DFT results

Task: estimate the r2SCAN result for Y3Mg3IrPt2 (space group P-62m).
Answer: plasma frequency 3.05 eV, rms Fermi velocity 3.57 ×10⁵ m/s, resistivity times mean free path 20.1 ×10⁻¹⁶ Ω m², lowest plasma frequency 2.41 eV, highest plasma frequency 4.04 eV and resistivity times mean free path along best axis 10.6 ×10⁻¹⁶ Ω m²

Q: What does r2SCAN+rVV10 give for Mg6In2C (space group P4/mmm)?
A: The volume is 19.6 Å³/atom.

Q: What does r2SCAN give for UNiZn (space group P-62m)?
A: The formation energy is -0.20 eV/atom.

Q: What does r2SCAN+D3(BJ) give for ordered HfTe1.5Se0.5 (space group Cm)?
A: The formation energy is -1.12 eV/atom.

Q: What does BEEF-vdW give for Sr2Sb2O2S3 (space group C2/m) ((001) in-plane biaxial strain of -1.2%)?
A: The energy relative to the unstrained cell is 2.297 meV/atom and the mean in-plane stress, positive in tension is -1.284 GPa.

Task: estimate the HSE06 result for beta-LiGaO2.
Answer: formation energy -2.10 eV/atom

Task: estimate the PET-OMAD-S (machine-learned potential) result for LiCu2Si (space group Fm-3m) (at 5 GPa).
Answer: bulk modulus 130 GPa

Task: estimate the r2SCAN+U+rVV10 result for Na2NiBr4 (space group Cmmm).
Answer: mean Bader basin volume (Na) 9.2 Å³, mean Bader basin volume (Ni) 11.7 Å³ and mean Bader basin volume (Br) 37.4 Å³

Task: estimate the r2SCAN result for Sc2HfZr6 (space group C2/m).
Answer: absorption of a small sphere in water (400 to 700 nm) 15 μm²/μm³ and absorption of a small sphere in water (700 to 1350 nm) 4.7 μm²/μm³

Q: What does PBE0 give for Sb2S7 (space group P-1) ((001) in-plane biaxial strain of -1%)?
A: The calculated band gap is 2.67 eV.

Q: What does r2SCAN give for NbIrGe (space group Pnma)?
A: The states at the Fermi level per eV per atom of its element (Nb 4d) is 0.34, the states at the Fermi level per eV per atom of its element (Ir 5d) is 0.19, the states at the Fermi level per eV per atom of its element (Ge 4s) is 0.004 and the states at the Fermi level per eV per atom of its element (Ge 4p) is 0.034.

Q: What does r2SCAN give for MgAg4In (space group C2/m)?
A: The interband ε2 (3 eV) is 7.0 and the interband ε2 (5 eV) is 2.9.

Q: What does r2SCAN + SOC give for Rb2C2 (space group Pnma)?
A: The valence spin splitting is 0.00 meV, the valence spin splitting coefficient α is 0.00 eV Å, the conduction spin splitting is 0.00 meV and the conduction spin splitting coefficient α is 0.00 eV Å.

Task: estimate the r2SCAN+rVV10 result for a neutral Se vacancy in Zn2TeSe (space group I-42d) (Se-rich).
Answer: formation energy 3.91 eV

Task: estimate the r2SCAN + SOC result for holes in HgCd2SeS2 (space group Cmc21) (remark: The undoped crystal's own electrons and holes change the coefficient by 10 μV/K or more up to 10¹⁸ per cm³ at 900 K, and the second set's often at heavier doping and lower temperature too. Those values hang on the gap, and on giving electrons and holes the same relaxation time. r2SCAN usually makes a gap too narrow. HSE06 gives these bands a gap of 1.34 eV).
Answer: Seebeck coefficient at 900 K (doping 1e+18 per cm³) 425 μV/K, Seebeck coefficient at 900 K (doping 1e+19 per cm³) 511 μV/K, Seebeck coefficient at 900 K (doping 1e+20 per cm³) 320 μV/K and Seebeck coefficient at 900 K (doping 1e+21 per cm³) 145 μV/K

Task: estimate the r2SCAN result for La2NiPt3As4 (space group P-4m2).
Answer: absorption of a small sphere in water (400 to 700 nm) 16 μm²/μm³ and absorption of a small sphere in water (700 to 1350 nm) 7.4 μm²/μm³

Task: estimate the r2SCAN+rVV10 result for Ba2Pd3AuBi4 (space group P-4m2).
Answer: calculated band gap 0.00 eV

Q: What does r2SCAN give for VIr2Zn (space group P4/mmm)?
A: The absorption of a small sphere in water (400 to 700 nm) is 11 μm²/μm³ and the absorption of a small sphere in water (700 to 1350 nm) is 4.2 μm²/μm³.

Q: What does HSE06 give for Ru3Ni2Al5 (space group P2/m)?
A: The calculated band gap is 0.00 eV.

Task: estimate the HISS result for LaAlSi (space group P-6m2) (fixed LaAlGe cell).
Answer: density of states within about 0.2 eV of the Fermi level 0.170 states/eV per atom

Q: What does r2SCAN+U give for CuRuO3 (space group Im-3)?
A: The nearest neighbours (Cu–O) is 1.92 Å and the nearest neighbours (Ru–O) is 1.97 Å.

Task: estimate the r2SCAN result for Sc6As3TeSe2 (space group C2/m).
Answer: reflectance (450 nm) 33 %, reflectance (550 nm) 30 %, reflectance (633 nm) 28 % and reflectance (650 nm) 27 %

Q: What does OFR2 give for ordered W0.5Mo0.5Pt (space group Cmmm)?
A: The volume is 15.1 Å³/atom.

Q: What does r2SCAN give for La3AgSn3 (space group C2/m)?
A: The mean Bader basin volume (La) is 26.1 Å³, the mean Bader basin volume (Ag) is 24.7 Å³ and the mean Bader basin volume (Sn) is 35.1 Å³.